First-principles data

r²SCAN+rVV10 run on C18H22N2O6 (space group No. 5) finished: K_0 = 12 GPa
r2SCAN run on ScNiSb (space group F-43m), on the lattice of LuNiSb finished: net spin moment = 0.0 μB per atom
r²SCAN+rVV10 run on La2NICl2 (space group C2/m) finished: m*_DOS (electrons) = 3.6 m0, N_C (300 K) = 1.7e+20 cm^-3, ΔE to next CB = 1.14 eV, hole effective mass = 2.4 m0, DOS effective mass m*_DOS (holes) = 6.4 m0, VB effective density of states at 300 K = 4.1e+20 cm^-3
r²SCAN+rVV10 run on K2HgIn2I6 (space group P-1) finished: Hg–In nearest-neighbor distance = 2.70 angstrom, In–I nearest-neighbor distance = 2.82 angstrom, K–I nearest-neighbor distance = 3.54 angstrom
r2SCAN run on Gd3Tl7 (space group No. 65) finished: net spin moment = 0.0 μB per atom
r²SCAN+U run on K2Co(SeO3)2 (space group No. 12) finished: K_0 = 60 GPa
r²SCAN shifted to the HSE06 gap run on SrHoCuS3 (space group No. 63) (remark: 4f levels left out) finished: calculated offset of the absorption onset above the band gap = 0.70 eV, optical absorption edge at 10 μm⁻¹ (direct transitions only) = 4.03 eV, direct contribution to the absorption coefficient at 589 nm = 0.00 per μm, ideal PCE at 0.5 μm absorber thickness (direct transitions only) = 5.1 %
HSE06 run on Tl2S (thallous sulfide) (space group No. 164), at the lattice parameters of Tl2Se finished: frequency of the lowest Γ-point optical mode (negative values denote imaginary frequencies) = 40.41 cm-1
r2SCAN run on La2CuAl (space group No. 11) finished: aluminum 3p occupation number per atom = 2.3, band center ε_3p − E_F of occupied Al states = -1.71 eV
AM05 run on C15 NbCr2, -2.4% [110] uniaxial strain finished: N(E) within ~0.2 eV of E_F = 1.149 states/eV per atom
r²SCAN + SOC run on CoAuS2 (space group No. 194), electron carriers (remark: The undoped crystal's own electrons and holes change the coefficient by 10 μV/K or more up to 10¹⁹ per cm³ at 600 K and up to 10²⁰ at 900 K, and the second set's often at heavier doping and lower temperature too. Those values hang on the gap, and on giving electrons and holes the same relaxation time. r2SCAN usually makes a gap too narrow. HSE06 gives these bands a gap of 1.17 eV) finished: maximum power factor per unit relaxation time (PF/τ) for Seebeck magnitudes ≥ 100 μV/K at 300 K = 27 ×10¹⁰ W/(m K² s)
r²SCAN+rVV10 run on RbLiTeS3 (space group Cmcm) finished: valence-band separation E_v1 − E_v2 = 0.58 eV
r2SCAN run on Na7O2Br3 (space group No. 139) finished: enthalpy of formation = -1.6 eV per atom
WC run on Cu7S5SeTe (space group No. 160) finished: calculated energy band gap = 0.0 eV
PBEsol run on RbNCO (space group R3m) finished: frequency of the lowest Γ-point optical mode (negative values denote imaginary frequencies) = 103.4 cm-1, average ε_∞ = 2.075, long-wavelength refractive index n_∞ averaged over polarisation directions = 1.441, optical birefringence (extraordinary minus ordinary) = 0.216
r²SCAN+rVV10 run on Ca4Se3S (space group P2/c) (remark: without LO-TO splitting) finished: highest phonon wavenumber at q = 0 (without LO–TO splitting) = 266 cm-1